Calculated properties

## monoclinic Ti₂TaW₆ [C2/m, monoclinic]
DFT-r2SCAN results
magnitude of C_Q(Ta): 818 MHz
highest NQR transition frequency for Ta: 171 MHz

## orthorhombic VRh₄Ir [Cmmm, orthorhombic]
DFT-r2SCAN results
compression modulus: 289 GPa

## cubic MnTcF₆ [Fm3̄m, cubic], (001)-layered antiferromagnetic order
TASK results
magnetic moment: 0.00 μB/atom

## orthorhombic LaY₄Te₅ [Immm, orthorhombic]
r²SCAN+rVV10 results
La 5d PDOS at E_F (states/eV/La atom): 0.90
La 4f PDOS at E_F (states/eV/La atom): 0.25
Y 4d PDOS at E_F (states/eV/Y atom): 0.96
Te 5s PDOS at E_F (states/eV/Te atom): 0.009
Te 5p PDOS at E_F (states/eV/Te atom): 0.082

## CuHgPtO4 [Imma]
r²SCAN+U results
distance to the convex hull: 0.0 meV per atom
mass density: 9.92 g/cm3
formation energy per atom including spin-orbit coupling: -0.705 eV atom⁻¹

## hexagonal ordered W₀.₂₅Mo₀.₇₅S₂ [P6̄m2, hexagonal]
r²SCAN+rVV10 results
principal EFG component V_zz at the W site: -17.7 ×10²¹ V/m²
tungsten electric field gradient (EFG) asymmetry parameter: 0.00

## Sc4TaN5 [Immm]
MACE-MPA-0 (machine-learned potential) results
G_VRH: 169.0 GPa
E_VRH: 408.7 GPa
Voigt-Reuss-Hill Poisson ratio ν_VRH: 0.209
speed of sound (longitudinal, polycrystalline): 8.459 km/s
isotropic aggregate V_S: 5.131 km/s
θ_D from elastic constants: 755.8 K

## Hf3Rh [Fm-3m]
DFT-PBEsol results
remark: doubtful: two programs disagree under PBEsol
electron-phonon resistivity at 300 K: 35.6 μΩ·cm

## monoclinic Pd₈Ge₂Te [C2/m, monoclinic]
DFT-r2SCAN results
mean Bader effective charge Q_B of Pd: -0.17 e
mean Bader effective charge Q_B of Ge: 0.53 e
mean Bader effective charge Q_B of Te: 0.27 e

## rhombohedral Y₃C [R3̄m, rhombohedral]
MACE-MPA-0 (machine-learned potential) results
cell volume per atom: 26.0 Å^3/atom

## amorphous Si85Sr15 oxide
DFT-r2SCAN results
remark: a learned potential made the glass
static dielectric constant: 5.686

## HfMnAl [Amm2]
r²SCAN+DMFT at 600 K with a fixed double counting results
magnetic-ion contribution to the states at the poorer edge of the DMFT gap (0 if there is no gap or a wide band sets it): 0.00 %

## rhombohedral Ho₆NpO₁₂ [R3̄, rhombohedral]
DFT-r2SCAN results
magnitude of the Np spin magnetic moment with spin-orbit coupling, excluding 4f moments: 0.97 μB
total m_s (with SOC, excl. 4f): 0.93 μB per formula unit

## cubic PrNi₄Cd(100) surface [F4̄3m, cubic], top layer half a layer of Pr, then 2 Ni
DFT-r2SCAN results
surface energy: 1.60 J/m2

## InCdSb [P63mc]
OFR2 results
cell volume per atom: 27.0 Å^3/atom

## Pd2Sn4Sb [R-3m]
DFT-r2SCAN results
magnitude of C_Q(Sb): 172 MHz
highest NQR transition frequency for Sb: 51.7 MHz

## trigonal lanthanum oxide (0001)/cubic lanthanum aluminate (110) stack
r²SCAN+rVV10 with HSE06 band edges results
valence band step from LaAlO₃ to La₂O₃: 0.296 eV
conduction band step from LaAlO₃ to La₂O₃: 0.701 eV

## tetragonal SrAg₂BiSb [P4/nmm, tetragonal]
r²SCAN+rVV10 results
D(E_F) with spin-orbit interaction: 0.26 per eV per atom

## Ti3CoBe8 [R3m]
DFT-r2SCAN results
CIELAB lightness: 80
a*: 1
b*: 2
C* value in CIELAB color space: 2

## orthorhombic BaAgZrF₇ [Pnma, orthorhombic]
DFT-r2SCAN results
distance to the convex hull: 2 meV per atom
E_coh: 5.25 eV atom⁻¹
mass density: 5.30 g/cm3

## orthorhombic MoIn₁₅As₁₆ [Fmm2, orthorhombic]
HSEsol results
mass density: 5.69 g/cm3
energy relative to competing phases: 90 meV per atom

## Pmmn CuTe(001) on Pca21 HfO2(100)
r²SCAN+rVV10 results
remark: this method failed a lab check: work of separation
interface separation energy: 0.30 J/m2

## rhombohedral HgGa₄Sb₄Te [R3m, rhombohedral], La substitutional on Hg (La_Hg), at the defect's most favorable μ limit
r²SCAN+rVV10 with HSE06 band edges results
charge-state +1 formation energy (E_F at the VB maximum): 1.55 eV
charge-state 0 formation energy (E_F at the VB maximum): 2.12 eV
charge-state -1 formation energy (E_F at the VB maximum): 3.15 eV

## trigonal CaB₂O₃F₂ [P31m, trigonal], same cell size and shape as SrB₂O₃F₂
DFT-r2SCAN results
electron effective mass m*: 0.62 m₀

## tetragonal Mg₂AgAlS₄ [I4̄2m, tetragonal]
vdW-DF3-opt2 results
hole conductivity effective mass (directional harmonic mean): 1.721 m₀

## Si2N2O [Cmc21], O on N's site next to O on N's site
DFT-HSE06 results
metastable charge-state transition level (+/2+) referenced to the VBM: 3.59 eV
metastable charge-state transition level (+/2+) under the CBM: 3.02 eV

## trigonal ordered Ba₀.₅Ca₀.₅ZnSn [P3̄m1, trigonal]
DFT-r2SCAN results
remark: doubtful: it relaxed to a cell whose proportions differ from the given one's by over 8%
cell volume per atom: 27.9 Å^3/atom

## trigonal RbMgBiCl₆ [P312, trigonal], at p = 1.5 GPa
DFT-r2SCAN results
computed energy band gap: 4.41 eV

## triclinic C₆H₅O₇PSSn₂ [P1̄, triclinic]
r²SCAN+rVV10 results
distance to the convex hull: 237 meV per atom
E_coh: 5.00 eV atom⁻¹
mass density: 2.97 g/cm3
formation energy per atom including spin-orbit coupling: -0.844 eV atom⁻¹

## YRuRh2B [P4/mmm]
DFT-r2SCAN results
remark: metallic, and in good metals electrons carry most of the heat
bulk-to-shear modulus ratio: 1.83
longitudinal sound velocity: 6.11 km/s
speed of sound (transverse waves): 3.43 km/s
average sound velocity: 3.82 km/s
Debye temperature (Θ_D): 466 K
glass limit of κ_lat: 1.2 W/(m·K)

## monoclinic Fr₂GeS₃ [C2/m, monoclinic]
r²SCAN+rVV10 results
electron DOS mass m_de: 2.0 m₀
effective density of states in the conduction band at 300 K: 7.3e+19 cm^-3
energy separation between the two lowest conduction bands: 0.43 eV
effective hole mass: 3.1 m₀
DOS effective mass m*_DOS (holes): 3.2 m₀
effective density of states for holes at T = 300 K: 1.4e+20 cm^-3

## tetragonal Pb₂CdH₆ [I4/mmm, tetragonal]
DFT (LDA) results
ΔE_f: 0.31 eV atom⁻¹